{"compound": "B1 Co2 Fe1 Hf1", "space_group": "No. 123", "method": "r²SCAN", "N_5d(EF) of Hf in states/(eV·Hf atom)": 0.13, "N_3d(EF) of Fe in states/(eV·Fe atom)": 0.46, "N_3d(EF) of Co in states/(eV·Co atom)": 0.62, "N_2p(EF) of B in states/(eV·B atom)": 0.20}
{"compound": "Sc1 Ti2 Zn9", "space_group": "No. 166", "method": "r²SCAN", "N_3d(EF) of Sc in states/(eV·Sc atom)": 0.72, "N_3d(EF) of Ti in states/(eV·Ti atom)": 0.83, "N_3d(EF) of Zn in states/(eV·Zn atom)": 0.008}
{"compound": "Ca3 Ga2 Ni1", "space_group": "No. 62", "method": "r²SCAN", "N_3d(EF) of Ca in states/(eV·Ca atom)": 0.44, "N_3d(EF) of Ni in states/(eV·Ni atom)": 0.59, "N_4s(EF) of Ga in states/(eV·Ga atom)": 0.025, "N_4p(EF) of Ga in states/(eV·Ga atom)": 1.05}
{"compound": "Co7 Sc4 Si6", "space_group": "No. 229", "method": "r²SCAN", "N_3d(EF) of Sc in states/(eV·Sc atom)": 0.44, "N_3d(EF) of Co in states/(eV·Co atom)": 0.57, "N_3p(EF) of Si in states/(eV·Si atom)": 0.20}